| crystal | symmetry | theory | formation energy [eV per atom] |
|---|---|---|---|
| RuRhAl2 | P4/mmm | MACE-MPA-0 (machine-learned potential) | -0.9 |